Calculated properties

1. ThB2O5 in C2/c: r²SCAN centroid of the Th-projected phonon DOS 126 cm^-1, centroid of the B-projected phonon DOS 905 cm^-1, centroid of the O-projected phonon DOS 477 cm^-1
2. Cu2SrAs2, (100)-oriented film, about 11 Å thick (on the ordered crystal's own axes), with Pd for the outermost Cu: r²SCAN D(E) averaged from about 0.2 eV below to about 0.2 eV above E_F 0.400 states/eV per atom
3. β-CdC2O4: r²SCAN highest polar LO phonon frequency 1741 cm^-1
4. Sc2Co5GeB2 in P4/mbm: r²SCAN Ge quadrupolar coupling constant C_Q (absolute value) 36.7 MHz, highest pure quadrupole resonance frequency of germanium 6.11 MHz, B-site V_zz 0.17 ×10²¹ V/m², boron electric field gradient (EFG) asymmetry parameter 0.99, B quadrupolar coupling constant C_Q (absolute value) 0.169 MHz, highest pure quadrupole resonance frequency of boron 0.097 MHz
5. La3PI3 in I4132: r²SCAN+rVV10 I-site V_zz 7.34 ×10²¹ V/m², iodine electric field gradient (EFG) asymmetry parameter 0.49, I quadrupolar coupling constant C_Q (absolute value) 122 MHz, highest pure quadrupole resonance frequency of iodine 35.1 MHz
6. SnFe2 in P63/mmc: GGA-PBEsol net spin moment 1.40 μ_B/atom
7. Zn6Au3Ni in P21/m: r²SCAN Ni-site V_zz 0.78 ×10²¹ V/m², nickel electric field gradient (EFG) asymmetry parameter 0.18, Ni quadrupolar coupling constant C_Q (absolute value) 3.07 MHz, highest pure quadrupole resonance frequency of nickel 1.55 MHz
8. Zr21S8 in I4/m: r²SCAN shear modulus of elasticity 57 GPa, elastic modulus 149 GPa
9. Co3RuNb2 in R-3m: SCAN D(E) averaged from about 0.2 eV below to about 0.2 eV above E_F 1.416 states/eV per atom
10. CuPtLa2As2O2 in P-4m2: r²SCAN O 2p PDOS at E_F (states/eV/O atom) 0.040
11. LaMgN3 in P-1: r²SCAN elastic stiffness C45 2.6 GPa, elastic stiffness C46 -3.9 GPa, elastic stiffness C56 14.4 GPa
12. TaCl3 in P-62m: r²SCAN+rVV10 volumetric mass density 4.88 g/cc, cohesive energy per atom 4.44 eV/atom; vs experiment: TaCl3 (phase not stated): density = 5.03 g/cm³ (293 K)